Simulation summary

r²SCAN gives Mn2NiSn3 (space group #65) a volume of 19.1 A^3/atom. r²SCAN+rVV10 predicts that RbKHgCl4 (space group #11) has an energy above hull (E_hull) of 42 meV per atom, a cohesive energy of the solid of 2.77 eV atom⁻¹, a mass density of 3.58 g/cm3 and a ΔE_f with SOC of -1.666 eV atom⁻¹. r²SCAN with HSE06 band edges gives nitrogen substituting for selenium in Cu2MgSiSe2S2 (space group #42) (at the chemical potential limit most favorable to the defect) (remark: further charges may be stable) a defect formation energy ΔH_D,q (q = 0, E_F = E_V) of 2.45 eV and a defect formation energy ΔH_D,q (q = -1, E_F = E_V) of 3.11 eV. HSEsol gives a (10-10)-oriented surface of SrMgAl4 (space group #191) (t_film = 4.0 Å) (remark: doubtful) a density of states within about 0.2 eV of the Fermi energy of 0.274 states/eV per atom.